Computed values

## SrLa2TiO6 (R-3, rhombohedral)
r2SCAN+rVV10 results
unit-cell volume (hexagonal axes, 30 atoms): 434.4 Å³

## Co2PtPdNi4 (Pmmm, orthorhombic)
PBEsol results
volume of the unit cell: 92.96 Å³
number of atoms in the cell: 8

## Ra2ZnSeO6 (Fm-3m, cubic)
HISS results
conventional cell volume: 523.8 Å³
number of atoms in the cell: 40
volume per atom: 13.10 Å³

## Sc3TiO2N2 (P4/mmm, tetragonal)
r2SCAN results
unit cell volume (Z = 1): 85.92 Å³
volume per atom: 10.74 Å³

## FeAl2 (Fd-3m, cubic)
r2SCAN results
unit cell volume (Z = 32): 1309 Å³

## Sr2Ca4TeSe4S (C2, monoclinic)
PET-MAD-S 1.6 (machine-learned potential) results
unit-cell volume: 676.3 Å³
number of atoms in the cell: 24
volume per atom: 28.18 Å³

## Ti4Pt3NiSi8 (Pm, monoclinic)
PET-OMat-S (machine-learned potential) results
volume of the conventional unit cell (16 atoms): 245.6 Å³
volume per atom: 15.35 Å³

## LaAg3Sb2 (P-3m1, trigonal)
r2SCAN+rVV10 results
unit cell volume: 140.8 Å³
number of atoms in the cell: 6
volume per atom: 23.47 Å³

## H2Pb2SOI2 (Cm, monoclinic)
rVV10 results
conventional cell volume (Z = 2): 403.9 Å³

## HgAl2SnBr4 (C2/m, monoclinic)
PET-MAD-S 1.6 (machine-learned potential) results
cell volume (16 atoms): 537.1 Å³

## MgLa6Sn (P4/mmm, tetragonal)
r2SCAN results
cell volume V: 263.9 Å³
number of atoms in the cell: 8

## K2MgMnF6 (C2/m, monoclinic)
PET-OMat-S+D3(BJ) (machine-learned potential) results
unit-cell volume (Z = 2): 281.3 Å³

## BGaAlSb3 (P3m1, trigonal)
PBEsol results
unit-cell volume: 151.3 Å³
number of atoms in the cell: 6
volume per atom: 25.21 Å³

## ZrSnO4 (P212121, orthorhombic)
MACE-MPA-0 (machine-learned potential) results
unit cell volume (Z = 4): 278.3 Å³
volume per atom: 11.60 Å³

## CoPt2Ni (Cmmm)
EAM (force field) results
unit cell volume: 102.0 Å³
number of formula units Z: 2
volume per atom: 12.75 Å³

## PdAu5Zn4 (Cmmm, orthorhombic)
HSEsol results
unit cell volume: 306.1 Å³
number of formula units Z: 2
volume per atom: 15.30 Å³

## V3Rh (Pm-3n)
r2SCAN results
cell volume V: 107.3 Å³
number of formula units Z: 2

## Mg4TiSnO8 (F-43m, cubic)
r2SCAN results
conventional cell volume: 608.5 Å³
number of atoms in the cell: 56

## La2Zn2Si (C2/m, monoclinic)
r2SCAN results
cell volume (Z = 4): 490.8 Å³

## LiAgMoO4 (I-4, tetragonal)
MACE-MPA-0 (machine-learned potential) results
cell volume (14 atoms): 236.8 Å³
volume per atom: 16.91 Å³

## ordered MoS0.25Se1.75 (Cm, monoclinic)
r2SCAN+D3(BJ) results
volume of the conventional unit cell: 483.5 Å³
number of atoms in the cell: 24
volume per atom: 20.15 Å³

## TaWSiC3 (Cm, monoclinic)
r2SCAN results
unit cell volume: 148.5 Å³
number of formula units Z: 2

## ScTiCu (P4/nmm)
BEEF-vdW results
unit cell volume (Z = 2): 105.6 Å³

## VPd2 (Immm)
r2SCAN results
volume of the unit cell (6 atoms): 84.97 Å³